Computed values

compound; symmetry; system; method; remark; volume [Å³/atom]
C13H16N4O4S; P-1; -; r2SCAN+rVV10; -; 9.4
orthorhombic Fe2Sc3Si3; Cmcm; -; DFT (r2SCAN); -; 16.0
rhombohedral CNNaO; R-3; -; SevenNet-0 (machine-learned potential); -; 19.4
monoclinic C10H16FeN6O2; Cc; -; r2SCAN+rVV10; -; 9.2
tetragonal CuGa3; P4/mmm; -; DFT (r2SCAN); -; 15.5
CuInSeS; C2; P1 order with 50% unlike pairs; PET-OMat-S (machine-learned potential); -; 23.6
cubic Ba4O3; P-43m; -; LAK; -; 32.7
cubic Kr; Im-3m; -; HSE06+D3; doubtful: two programs disagree under rVV10; 55.4
orthorhombic ordered NaMg0.5Zn0.5BN2; C222; -; DFT-PBEsol; -; 14.4
monoclinic Mo2Te6V; C2/m; -; rev-vdW-DF2; -; 25.8
orthorhombic SeSi2; Cmcm; external pressure of 2 GPa; rVV10; -; 22.3
LiZrPdAl; P-43m; -; DFT (r2SCAN); -; 16.1
tetragonal B3Be8Li3O16Zn2; P-4; -; DFT (r2SCAN); -; 7.5
orthorhombic Al5Sb3Te3; Pmm2; -; r2SCAN+rVV10; -; 30.6
rhombohedral Ga2InTe2; R3m; -; PET-OMat-S (machine-learned potential); -; 27.9
triclinic Fe2IrMnO6; P1; -; hybrid DFT (HSE06); -; 10.3